compound	space group	system	experiment	method	remark	result
HgCd<sub>2</sub>Te<sub>3</sub>	Cmc2<sub>1</sub>, #36	-	-	r²SCAN+rVV10	-	r.m.s. amplitude of vibration of mercury parallel to the a axis at 298 K 0.196 Å; √⟨u_b²⟩ of Hg at 298 K 0.199 Å; u<sub>rms</sub>,∥c(Hg, 298 K) 0.204 Å; r.m.s. amplitude of vibration of cadmium parallel to the a axis at 298 K 0.166 Å; √⟨u_b²⟩ of Cd at 298 K 0.167 Å; u<sub>rms</sub>,∥c(Cd, 298 K) 0.169 Å
YMoC<sub>2</sub>	Pnma, #62	-	-	r²SCAN+rVV10	-	magnetic moment per atom 0.00 μB per atom
Ba<sub>2</sub>Sr<sub>2</sub>Fe<sub>4</sub>O<sub>11</sub>	Cmmm, #65	-	-	r²SCAN+U	without LO-TO splitting	highest phonon wavenumber at q = 0 (without LO–TO splitting) 575 cm^-1
Mg<sub>2</sub>CdTe<sub>3</sub>	Cc, #9	conduction-band electrons	-	r²SCAN + spin-orbit coupling	-	highest power factor normalised by the relaxation time at 300 K 1.7 ×10¹⁰ W/(m K² s); highest power factor normalised by the relaxation time at 600 K 4.9 ×10¹⁰ W/(m K² s); highest power factor normalised by the relaxation time at 900 K 17 ×10¹⁰ W/(m K² s)
Ni<sub>3</sub>Fe	P4/mmm, #123	-	Ni3Fe (Cu3Au type, Pm-3m): ordered moment = 2.97 μB (for Fe, ordered, neutron diffraction)	hybrid DFT (HSE06)	-	electronic DOS in a window of about ±0.2 eV centered on the Fermi energy 0.458 states/eV per atom; spin polarization ratio near the Fermi energy -56.51 %; maximum atom-resolved spin moment 3.156 μB
KDy<sub>2</sub>Cl<sub>7</sub>	P2<sub>1</sub>/c, #14	at 300 kelvin	-	r²SCAN+rVV10	-	median group velocity of heat-carrying phonons along the direction of highest thermal conductivity 1.2 km/s; κ-weighted median phonon lifetime for transport along the most conductive direction 1.9 ps
LiFeO<sub>2</sub> (101) surface	Pnma, #62	-	-	DFT (r2SCAN)	-	surface energy per unit area 1.05 J m-2
Sn(100) on YF3(010) (β-YF3 structure)	-	-	-	r²SCAN+rVV10	this method failed a lab check: a work of adhesion's change between two substrates	ideal work of separation 0.29 J m-2; work of adhesion (capped at twice the metal surface energy) 0.29 J m-2; angle of contact 121 °
monoclinic Gd<sub>2</sub>MoO<sub>6</sub>	-	-	-	DFT (r2SCAN)	-	compression modulus 119 GPa
Na<sub>4</sub>Au<sub>2</sub>SbP	Amm2, #38	-	-	DFT (r2SCAN)	-	ΔE<sub>hull</sub> 10 meV per atom; cohesive energy of the solid 2.69 eV atom⁻¹; calculated density 5.62 g cm⁻³; energy of formation including the spin-orbit interaction -0.551 eV atom⁻¹
CaLa<sub>2</sub>Bi<sub>9</sub>	P4/mmm, #123	-	-	r²SCAN+rVV10	-	volume-normalized absorption cross section of a small nanosphere in water (400–700 nm) 13 μm²/μm³; volume-normalized absorption cross section of a small nanosphere in water (700–1350 nm) 3.4 μm²/μm³
CsRb2SrCl5	Immm	-	-	r²SCAN+rVV10	-	Sr–Cl nearest-neighbor distance 2.73 Å; Rb–Cl nearest-neighbor distance 3.19 Å; Cs–Cl nearest-neighbor distance 3.85 Å
AuFeNNi₂	P4/mmm, tetragonal	-	-	DFT (r2SCAN)	-	imaginary dielectric function ε<sub>2</sub> (interband only) at 0.5 eV 38; imaginary dielectric function ε<sub>2</sub> (interband only) at 0.75 eV 39; imaginary dielectric function ε<sub>2</sub> (interband only) at 1 eV 28; imaginary dielectric function ε<sub>2</sub> (interband only) at 1.25 eV 27; imaginary dielectric function ε<sub>2</sub> (interband only) at 1.5 eV 24; imaginary dielectric function ε<sub>2</sub> (interband only) at 2 eV 16
4H-Ag	-	uniaxial [11-20] strain of +2.4%	-	DFT (PBEsol)	-	softest optical mode frequency at q = 0 (negative if unstable) 51.66 cm^-1
Ba<sub>2</sub>CN<sub>2</sub>BrI	Cm, #8	-	-	SOGGA	-	harmonic mean of the directional hole effective masses 1.391 m_0
α-Al<sub>2</sub>O<sub>3</sub>	-	vacancy-F pair (V<sub>Al</sub>–F<sub>O</sub>)	-	DFT (r2SCAN)	the host may rearrange around F_O–v_Al(+2); the host may rearrange around F_O–v_Al(+1)	double donor level (2+/+) above E<sub>v</sub> -0.07 eV